Computed values

S3SeSnSr3 (Cm, no. 8), carriers: both
functional: a calculation of masses (PBEsol's bands fitted to HSE06's, with spin-orbit coupling)
minimum vertical separation between the two lowest conduction bands near the CBM (HSE06): 0.27 eV
HSE06 mean hole effective mass m_h*: 0.24 mₑ
HSE06 hole effective mass along the lightest direction: 0.11 mₑ
HSE06 hole effective mass along the heaviest direction: 5.10 mₑ
HSE06 density-of-states hole mass m_dh: 0.67 mₑ
assured m*_DOS,h (HSE06): 0.67 mₑ